Computed values

Within r2SCAN+rVV10, AlP (100) [F-43m] with a CuBr (100) [F-43m] overlayer, fit 2 is found to have a minimum distance across the interface of 2.16 Å.
Within r2SCAN+rVV10, the (100) cubic AsTe surface (Fm-3m) is found to have an E_surf of 0.38 J m⁻².
The (110) surface of B2 ZrPd (Pm-3m) was studied in r2SCAN, where its E_vac − EF equals 3.72 eV.
Within HSE06, rhombohedral intermetallic Sr2AuCu (R3m) (remark: doubtful: it includes the strain energy of another functional's geometry) is found to have a formation energy per atom of -0.39 eV per atom.
Within LDA (VWN), tetragonal intermetallic Ca3MgCu2 (P4/mmm) (+0.5% biaxial strain in the (100) plane) is found to have a mean density of states in a window of roughly ±0.2 eV centred on EF of 0.844 states/eV per atom.
monoclinic BaBi4Cu3LaTh (Cc) was studied in HSE06, where its calculated minimum direct band gap equals 0.69 eV.
the (121) orthorhombic hafnium platinum nitride Hf3PtN surface (Pnma) was studied in r2SCAN, where its E_surf equals 2.28 J m⁻².
Si2S3O (C2) was studied in HSE06+BSE, where its EB of the lowest-lying direct exciton equals 0.469 eV and its n at 589 nm including e–h interaction equals 2.286.